DFT results

r2SCAN shifted to the HSE06 gap gives CmP3O9 (C2221) an index of refraction along a at a wavelength of 589 nm of 1.63, an index of refraction for b-polarized light (589 nm) of 1.62 and a RI at 589 nm (along c) of 1.60.

r2SCAN shifted to the HSE06 gap predicts that AgPbF6 (P-1) has a refractive index at 589 nm in a direction 53° from the b axis of 1.70, a real part of the refractive index at 589 nm with the electric field 24° off the a axis of 1.80 and a refractive index approximately perpendicular to (001) at a wavelength of 589 nm of 1.86.

r2SCAN shifted to the HSE06 gap gives AgPtO2 (P2/m) a refractive index at 589 nm nearly normal to the bc plane of 3.16, an index of refraction for b-polarized light (589 nm) of 3.17 and an index of refraction at 589 nm for light polarized 5° from the c-axis of 3.47.

r2SCAN shifted to the HSE06 gap predicts that AgPd2F6 (P42/mnm) has a refractive index at 589 nm (E ⊥ c) of 2.50 and a RI at 589 nm (along c) of 2.87.

r2SCAN+rVV10 shifted to the HSE06 gap predicts that Cs6Ho21S34Cl (C2/m) has a real part of the refractive index at 589 nm with the electric field 7° off the a axis of 2.38, an index of refraction for b-polarized light (589 nm) of 2.39 and a refractive index approximately perpendicular to (001) at a wavelength of 589 nm of 2.40.

r2SCAN shifted to the HSE06 gap predicts that La2AgS4 (P21/c) has a real part of the refractive index at 589 nm with the electric field 46° off the a axis of 2.80, an index of refraction for b-polarized light (589 nm) of 2.84 and an index of refraction at 589 nm for light polarized 33° from the c-axis of 2.86.

r2SCAN shifted to the HSE06 gap gives LiBe2AlS4 (I-42m) a refractive index at 589 nm (E ⊥ c) of 2.20 and a RI at 589 nm (along c) of 2.21.

r2SCAN shifted to the HSE06 gap predicts that Li4Pt3O8 (R-3m) has a refractive index at 589 nm (E ⊥ c) of 2.36 and a RI at 589 nm (along c) of 2.13.

r2SCAN+rVV10 shifted to the HSE06 gap predicts that C26H28Cl2CuN4O8 (P-1) has a real part of the refractive index at 589 nm with the electric field 23° off the a axis of 1.58, a refractive index at 589 nm in a direction 52° from the b axis of 1.82 and an index of refraction at 589 nm for light polarized 24° from the c-axis of 1.85.

r2SCAN+U shifted to the HSE06 gap gives Ba3Mn2ZrO9 (P63/mmc) a refractive index at 589 nm (E ⊥ c) of 2.26 and a RI at 589 nm (along c) of 2.34.

r2SCAN shifted to the HSE06 gap+SOC gives NaH2I (Pmmn) an index of refraction along a at a wavelength of 589 nm of 1.70, an index of refraction for b-polarized light (589 nm) of 1.72 and a RI at 589 nm (along c) of 1.65.

r2SCAN+U shifted to the HSE06 gap gives NaAg2NiCl6 (P1) an index of refraction at 589 nm for light polarized 56° from the c-axis of 1.43, a real part of the refractive index at 589 nm with the electric field 35° off the a axis of 1.91 and a refractive index at 589 nm in a direction 14° from the b axis of 2.03.

r2SCAN+rVV10 shifted to the HSE06 gap predicts that RbKVSeS2 (C2/m) has an index of refraction for b-polarized light (589 nm) of 2.09, a real part of the refractive index at 589 nm with the electric field 18° off the a axis of 2.38 and an index of refraction at 589 nm for light polarized 56° from the c-axis of 2.62.

r2SCAN shifted to the HSE06 gap predicts that AgCuGa2O4 (P-6m2) has a refractive index at 589 nm (E ⊥ c) of 2.30 and a RI at 589 nm (along c) of 2.12.

r2SCAN+U shifted to the HSE06 gap predicts that Na4VO4 (P-1) has an index of refraction at 589 nm for light polarized 33° from the c-axis of 1.74, a real part of the refractive index at 589 nm with the electric field 53° off the a axis of 1.76 and a real part of the refractive index at 589 nm with the electric field 37° off the a axis of 1.78.

r2SCAN+rVV10 shifted to the HSE06 gap gives C2H6ClN5 (P212121) an index of refraction along a at a wavelength of 589 nm of 1.67, an index of refraction for b-polarized light (589 nm) of 1.69 and a RI at 589 nm (along c) of 1.64.

r2SCAN+U shifted to the HSE06 gap predicts that Li2VBr2Cl2 (Cmmm) has an index of refraction along a at a wavelength of 589 nm of 1.84, an index of refraction for b-polarized light (589 nm) of 1.82 and a RI at 589 nm (along c) of 1.86.

As measured, Ca3Ti2O7 (Cmc21) has a refractive index of 2.22 (at 589 nm, in the basal plane) and a refractive index of 2.16 (at 589 nm, along c). r2SCAN shifted to the HSE06 gap predicts that Ca3Ti2O7 (Cmcm) has an index of refraction along a at a wavelength of 589 nm of 2.21, an index of refraction for b-polarized light (589 nm) of 2.19 and a RI at 589 nm (along c) of 2.16.

r2SCAN shifted to the HSE06 gap predicts that RbK2GdNb2O8 (P-3m1) has a refractive index at 589 nm (E ⊥ c) of 1.79 and a RI at 589 nm (along c) of 1.86.

r2SCAN shifted to the HSE06 gap gives In3Ta3O6(BO3)2 (P-62m) a refractive index at 589 nm (E ⊥ c) of 2.37 and a RI at 589 nm (along c) of 2.41.

r2SCAN+rVV10 shifted to the HSE06 gap gives MgSb (Pbca) an index of refraction along a at a wavelength of 589 nm of 5.00, an index of refraction for b-polarized light (589 nm) of 4.48 and a RI at 589 nm (along c) of 4.32.

r2SCAN shifted to the HSE06 gap+SOC predicts that Cs3Tl(SeO3)2 (P-3m1) has a refractive index at 589 nm (E ⊥ c) of 1.88 and a RI at 589 nm (along c) of 1.78.

r2SCAN+rVV10 shifted to the HSE06 gap predicts that Na2TlInCl6 (R3) has a refractive index at 589 nm (E ⊥ c) of 1.82 and a RI at 589 nm (along c) of 1.81.

r2SCAN shifted to the HSE06 gap predicts that K2LiPdF6 (I4/mmm) has a refractive index at 589 nm (E ⊥ c) of 1.64 and a RI at 589 nm (along c) of 1.61.

r2SCAN+rVV10 shifted to the HSE06 gap predicts that thallium pentasulfide (P212121) has an index of refraction along a at a wavelength of 589 nm of 3.00, an index of refraction for b-polarized light (589 nm) of 2.86 and a RI at 589 nm (along c) of 2.91.

r2SCAN+rVV10 shifted to the HSE06 gap predicts that C6H22CuN4O8 (P-1) has a refractive index at 589 nm in a direction 32° from the b axis of 1.52, a real part of the refractive index at 589 nm with the electric field 35° off the a axis of 1.60 and an index of refraction at 589 nm for light polarized 17° from the c-axis of 1.63.

r2SCAN shifted to the HSE06 gap gives AgTaWO6 (R3) a refractive index at 589 nm (E ⊥ c) of 2.43 and a RI at 589 nm (along c) of 2.33.

r2SCAN+rVV10 shifted to the HSE06 gap predicts that C22H36MnN6O12 (P-1) has a real part of the refractive index at 589 nm with the electric field 29° off the a axis of 1.50, an index of refraction at 589 nm for light polarized 26° from the c-axis of 1.68 and a refractive index at 589 nm in a direction 39° from the b axis of 1.77.

r2SCAN shifted to the HSE06 gap predicts that hafnium carbodiimide (Pbcn) has an index of refraction along a at a wavelength of 589 nm of 2.48, an index of refraction for b-polarized light (589 nm) of 1.98 and a RI at 589 nm (along c) of 1.79.

r2SCAN shifted to the HSE06 gap predicts that Cu2TeSeS2 (Cmc21) has an index of refraction along a at a wavelength of 589 nm of 4.59, an index of refraction for b-polarized light (589 nm) of 3.23 and a RI at 589 nm (along c) of 4.38.

r2SCAN+rVV10 shifted to the HSE06 gap gives BaZnSn2S6 (C2/c) an index of refraction at 589 nm for light polarized 14° from the c-axis of 2.55, an index of refraction for b-polarized light (589 nm) of 2.58 and a real part of the refractive index at 589 nm with the electric field 12° off the a axis of 2.75.

r2SCAN+rVV10 shifted to the HSE06 gap gives Cs4(SH)2Se (I4/mmm) a refractive index at 589 nm (E ⊥ c) of 1.91 and a RI at 589 nm (along c) of 2.03.